Simulation summary

Sc3PSe2 in #12 by DFT (r2SCAN) -> permittivity at 633 nm (ε1) 1.6, permittivity at 633 nm (ε2) 3.5
GaNb5Si2 in #140 by DFT (r2SCAN) -> permittivity at 633 nm (ε1) 3.3, permittivity at 633 nm (ε2) 25
Sn6Rh4La in #121 by DFT (r2SCAN) -> permittivity at 633 nm (ε1) 15, permittivity at 633 nm (ε2) 21
Hf3CN2 in P-3m1 by DFT (r2SCAN) -> permittivity at 633 nm (ε1) -7.7, permittivity at 633 nm (ε2) 1.6